Computed values

Within PBEsol+DMFT, Ta8CoSi3 (P422, tetragonal) is found to have a linear specific heat coefficient γ of 26.64 mJ/(mol K²).
Within PBEsol+DMFT, B19 TiPt (Pmma) (+1% biaxial strain in the (100) plane) is found to have a linear specific heat coefficient γ of 6.084 mJ/(mol K²).
V2Mn3Al (Cmmm, orthorhombic) was studied in PBEsol+DMFT, where its linear specific heat coefficient γ equals 49.806 mJ/(mol K²).
Within PBEsol+DMFT, ZrNi2Sb2 (I4/mmm, tetragonal) is found to have a linear specific heat coefficient γ of 6.745 mJ/(mol K²).
Within PBEsol+DMFT, the (101) surface of cobalt digermanide (CoGe2) (I4/mcm, tetragonal) (3.8 Å thick film) is found to have a linear specific heat coefficient γ of 9.804 mJ/(mol K²).
Within PBEsol+DMFT, ZrNbAl (P63/mmc, hexagonal) is found to have a linear specific heat coefficient γ of 3.285 mJ/(mol K²).
Within PBEsol+DMFT, MoSi (Pm-3m, cubic) is found to have a linear specific heat coefficient γ of 8.082 mJ/(mol K²).
Within PBEsol+DMFT, diiron carbide (Fe2C) (I4/mcm, tetragonal) (at a pressure of 8 GPa) is found to have a linear specific heat coefficient γ of 31.17 mJ/(mol K²).
Within PBEsol+DMFT, Nb3N (P-6m2, hexagonal) is found to have a linear specific heat coefficient γ of 7.888 mJ/(mol K²).
NiZrGeAs (P4/nmm, tetragonal) (at a pressure of 2 GPa) was studied in PBEsol+DMFT, where its linear specific heat coefficient γ equals 8.644 mJ/(mol K²).
Ta2NiSi3 (Fmmm, orthorhombic) was studied in PBEsol+DMFT, where its linear specific heat coefficient γ equals 6.810 mJ/(mol K²).
Within PBEsol+DMFT, TiIr2Ga (Fm-3m, cubic) is found to have a linear specific heat coefficient γ of 16.804 mJ/(mol K²).
Within PBEsol+DMFT, a (100) film of RuRh8 (about 8 Å thick ({110} on the underlying cubic axes)) is found to have a linear specific heat coefficient γ of 35.289 mJ/(mol K²).
TiMoSe2Te2 (P-6m2, hexagonal) was studied in PBEsol+DMFT, where its linear specific heat coefficient γ equals 5.202 mJ/(mol K²).
Within PBEsol+DMFT, B2 iron monoaluminide (FeAl) is found to have a linear specific heat coefficient γ of 10.996 mJ/(mol K²).
Co2Pt (Pnma, orthorhombic) was studied in PBEsol+DMFT, where its linear specific heat coefficient γ equals 65.55 mJ/(mol K²).
Within PBEsol+DMFT, Mo2In2C (P63/mmc, hexagonal) is found to have a linear specific heat coefficient γ of 5.200 mJ/(mol K²).
Within PBEsol+DMFT, CaFeIrGe2 (I-4m2, tetragonal) (ε_biax = +0.75% in the (100) plane) is found to have a linear specific heat coefficient γ of 27.405 mJ/(mol K²).
MoPtGa (Cmmm, orthorhombic) (-1% [100] uniaxial strain) was studied in PBEsol+DMFT, where its linear specific heat coefficient γ equals 3.903 mJ/(mol K²).
IrRh2Zn (I4/mmm, tetragonal) was studied in PBEsol+DMFT, where its linear specific heat coefficient γ equals 7.500 mJ/(mol K²).
Within PBEsol+DMFT, NbCo2Pt (Fm-3m) is found to have a linear specific heat coefficient γ of 40.84 mJ/(mol K²).
W2Au10Zn3Pd (Amm2, orthorhombic) was studied in PBEsol+DMFT, where its linear specific heat coefficient γ equals 15.54 mJ/(mol K²).
Within PBEsol+DMFT, TiSTe (P2/m, monoclinic) is found to have a linear specific heat coefficient γ of 2.691 mJ/(mol K²).
Within PBEsol+DMFT, TiNbGaC (P63mc) is found to have a linear specific heat coefficient γ of 2.932 mJ/(mol K²).